Simulation summary

formula, space group, theory, result
rhombohedral lithium antimonate (LiSbO3), R3c, DFT-HSE06, unit cell volume (hexagonal axes) 305.4 Å³; number of atoms in the cell 30
tetragonal gold(I) chloride (AuCl), P42/ncm, r²SCAN+rVV10, unit cell volume 194.1 Å³; number of formula units Z 4